At the SevenNet-0 (machine-learned potential) level, Hf2 Pd12 Sc1 Ti1 [I4/mmm, no. 139] shows a unit cell volume of 509.6 Å³ and a number of atoms in the cell of 32. At the SevenNet-l3i5 (machine-learned potential) level, O5 Ta1 V1 [C2/m, no. 12] shows a unit cell volume of 367.6 Å³ and a number of formula units Z of 4. According to DFT-r2SCAN, Co6 Nb1 Ni3 Ti2 [R3m, no. 160] has a unit cell volume (hexagonal axes) of 411.3 Å³ and a number of atoms in the cell of 36. At the DFT-r2SCAN level, O4 Pa1 Y1 [I4<sub>1</sub>/amd, no. 141] shows a unit cell volume of 308.6 Å³, a number of atoms in the cell of 24 and a volume per atom of 12.86 Å³. At the DFT-PBEsol level, Al1 In2 O6 Sc1 [R3, no. 146] shows a unit-cell volume (hexagonal axes) of 340.0 Å³ and a number of atoms in the cell of 30. According to DFT-r2SCAN, Ag1 Sb1 Se1 [Pnma, no. 62] has a volume of the unit cell of 353.9 Å³ and a number of formula units Z of 4. According to Stillinger-Weber (force field), Cd2 Hg1 S1 Se2 [Cmc2<sub>1</sub>, no. 36] has a volume of the conventional unit cell (Z = 4) of 643.7 Å³ and a volume per atom of 26.82 Å³. At the MACE-MPA-0 (machine-learned potential) level, HfSiO4 [I41md] shows a volume of the unit cell of 247.2 Å³ and a number of atoms in the cell of 24. According to DFT (LDA), Cu2 Mg1 Ta1 [P4/mmm, no. 123] has a volume of the conventional unit cell (4 atoms) of 55.83 Å³. At the rVV10 level, Bi1 Sb1 Sc2 Se4 Te2 [Cm, no. 8] shows a unit-cell volume of 576.4 Å³, a number of atoms in the cell of 20 and a volume per atom of 28.82 Å³. At the DFT-PBEsol level, magnesium hafnate (MgHfO<sub>3</sub>) [R3c, no. 161] shows a volume of the unit cell (hexagonal axes) of 340.0 Å³, a number of formula units Z of 6 and a volume per atom of 11.33 Å³. At the PET-OMat-S (machine-learned potential) level, As1 In8 P7 [R3, no. 146] shows a conventional cell volume (hexagonal axes) of 1175 Å³, a number of atoms in the cell of 48 and a volume per atom of 24.47 Å³.